First-principles data

Q: What does PBEsol+DMFT give for Ca2RhCuGa (space group Imm2) (at 2 GPa)?
A: The electronic heat capacity coefficient γ is 5.375 mJ/(mol K²).

Q: What does PBEsol+DMFT give for Ni3Ir4 (space group I4/mmm)?
A: The electronic heat capacity coefficient γ is 26.782 mJ/(mol K²).